Q: What does r2SCAN give for tetragonal Mo2Ni [I4/mmm]?
A: The ε_2^inter(3 eV) is 31 and the ε_2^inter(5 eV) is 13.

Task: estimate the r2SCAN result for Y2FeZnC [P4/mmm].
Answer: ε_2^inter(0.5 eV) 43, ε_2^inter(0.75 eV) 28, ε_2^inter(1 eV) 23, ε_2^inter(1.25 eV) 14, ε_2^inter(1.5 eV) 12 and ε_2^inter(2 eV) 19

Task: estimate the r2SCAN result for tetragonal MgW2Ir3 [P4/mmm].
Answer: ε_2^inter(0.5 eV) 29, ε_2^inter(0.75 eV) 23, ε_2^inter(1 eV) 20, ε_2^inter(1.25 eV) 25, ε_2^inter(1.5 eV) 27 and ε_2^inter(2 eV) 27

Q: What does r2SCAN give for YAu2Zn3 [C2/m]?
A: The ε_2^inter(0.5 eV) is 82, the ε_2^inter(0.75 eV) is 63, the ε_2^inter(1 eV) is 45, the ε_2^inter(1.25 eV) is 38, the ε_2^inter(1.5 eV) is 31 and the ε_2^inter(2 eV) is 15.